PET-OMat-S (machine-learned potential) gives MnAu4 (I4/m) a cell volume V (Z = 2) of 172.9 Å³.
r²SCANh predicts that CuYBaS3 (Cmcm, orthorhombic) has a cell volume (Z = 4) of 555.1 Å³.
DFT (PBEsol) predicts that GeSi5 (P21/m) has a unit cell volume (Z = 2) of 246.6 Å³ and a volume per atom of 20.55 Å³.
DFT-LDA predicts that WC-type NbN has a cell volume V (2 atoms) of 20.99 Å³ and a volume per atom of 10.49 Å³.